{"compound": "Ti₃Rh", "space_group": "P4/mmm, No. 123", "method": "DFT-PBE", "volume of the unit cell [Å³]": 63.76, "number of formula units Z": 1, "volume per atom [Å³]": 15.94}